| Formula | Symmetry | Case | Theory | Remark | Theoretical E_g [eV] | experiment |
|---|---|---|---|---|---|---|
| Ti2N2S | Cmc2_1, orthorhombic | - | HISS | - | 2.5 | - |
| BaSrSeS | R3m | - | DFT-HSE06 | - | 3.0 | - |
| CsErZnTe3 | Cmcm | - | SCAN | 4f levels left out | 1.6 | band gap 2.12 eV (approximate value) |
| LaZn2 | Imma, orthorhombic | - | DFT-PBEsol | - | 0.0 | - |
| Sr2MnTaO6 | C2/m, monoclinic | - | DFT-HSE06 | - | 2.6 | - |
| CrB-type YSi | Cmcm | (001) surface, 22.8 Å film | DFT (LDA) | - | 0.0 | bulk YSi (Cmcm): band gap 0 eV (metallic, no gap) |
| Bi2MgO4 | C2/m | - | GW (G0W0 from r2SCAN) | - | 3.6 | - |
| CF4 | C2/c | at 2 GPa | HISS | - | 13.9 | - |
| Ta3MoS8 | Cm | - | DFT-HSE06 | - | 0.0 | - |
| CoFeCrO4 | P4_122, tetragonal | - | DFT-HSE06 | - | 2.7 | - |
| Hf3PtSe8 | P-3m1, trigonal | +1.6% biaxial (0001) strain at constant perpendicular cell length | DFT (LDA) | - | 0.2 | - |
| NiIrCu6 | P4/mmm, tetragonal | +2% (001) biaxial strain | DFT (LDA) | - | 0.0 | - |